Simulation summary

* TlCuCdS2 [P2/c]: r²SCAN+SOC SOC-induced valence-band spin splitting 0.00 meV, valence-band linear Rashba/Dresselhaus spin-splitting coefficient 0.00 eV Å, conduction-band spin splitting 0.00 meV, k-linear conduction-band spin-splitting coefficient 0.00 eV Å
* layered hexagonal MgMoN2: DFT (PBEsol) (remark: without LO-TO splitting) maximum zone-center phonon frequency (no LO-TO splitting) 781 cm-1